## Bi2Sr2O2S3 (No. 12)
DFT-r2SCAN results
remark: with spin-orbit coupling
energy relative to competing phases: 52 meV atom⁻¹

## BiLiSiO4 (No. 62)
DFT-HSE06 results
remark: with spin-orbit coupling
energy relative to competing phases: 52 meV atom⁻¹